Computed values

La6 N2 O2 S3 Se1 (Cm, monoclinic) was studied in hybrid DFT (HSE06) (remark: doubtful: it includes the strain energy of another functional's geometry), where its ΔH_mix relative to La3NOS2 (C2/m) and La3NOSe2 (C2/m) equals 8.083 meV/atom.